AgGaS2 in C2/m by PET-MAD-S 1.6+D3(BJ) (machine-learned potential) → conventional cell volume (Z = 2) 160.5 Å³
HfGeSe in P4/nmm by PBEsol → conventional cell volume 109.9 Å³, number of formula units Z 2
BeMg2Zn2Te5 in R3m by PET-OMAD-S+D3(BJ) (machine-learned potential) → conventional cell volume (hexagonal axes, 30 atoms) 830.4 Å³
NbW in Cmmm by SCAN → conventional cell volume (Z = 2) 66.04 Å³